Computed values

DFT (r2SCAN) run on MgHgZn2Te4 (space group Aem2, #39) finished: cell volume = 1006 Å³, number of formula units Z = 4